{"compound": "orthorhombic KCuSe", "space_group": "Pnma", "method": "r2SCAN+rVV10", "cell volume (12 atoms) [Å³]": 300.6}
{"compound": "monoclinic Zr3TiP2Te4", "space_group": "Pm", "method": "vdW-DF2", "cell volume [Å³]": 273.6, "number of formula units Z": 1, "volume per atom [Å³]": 27.36}
{"compound": "wurtzite gallium phosphide", "method": "DFT-PBE", "cell volume (Z = 2) [Å³]": 85.18}
{"compound": "tetragonal Ti4VSiSb2", "space_group": "I4/mcm", "method": "DFT (r2SCAN)", "cell volume [Å³]": 541.1, "number of formula units Z": 4}
{"compound": "trigonal CaAl2Si2", "space_group": "P-3m1", "method": "DFT (r2SCAN)", "cell volume (Z = 1) [Å³]": 105.3}
{"compound": "MoRuCoSi3", "space_group": "Pmm2", "method": "HISS", "cell volume (Z = 1) [Å³]": 84.91, "volume per atom [Å³]": 14.15}
{"compound": "tetragonal ScTcSn4", "space_group": "I4/mcm", "method": "DFT (r2SCAN)", "cell volume [Å³]": 533.0, "number of atoms in the cell": 24, "volume per atom [Å³]": 22.21}
{"compound": "cubic ScRhNiGa", "space_group": "F-43m", "method": "HISS", "cell volume (Z = 4) [Å³]": 226.2}
{"compound": "hexagonal CdIn2GeO6", "space_group": "P-6m2", "method": "MACE-MPA-0 (machine-learned potential)", "cell volume [Å³]": 138.2, "number of atoms in the cell": 10}
{"compound": "TaIrCuAl", "space_group": "F-43m", "method": "mBEEF", "cell volume [Å³]": 227.3, "number of formula units Z": 4}
{"compound": "orthorhombic NbMo3S8", "space_group": "Pmm2", "method": "GFN1-xTB (tight binding)", "remark": "doubtful: it relaxed to a cell whose proportions differ from the given one's by over 8%", "cell volume (Z = 1) [Å³]": 207.8, "volume per atom [Å³]": 17.32}
{"compound": "rhombohedral Zn2In2O5", "space_group": "R3m", "method": "DFT (r2SCAN)", "cell volume (hexagonal axes, Z = 3) [Å³]": 348.0}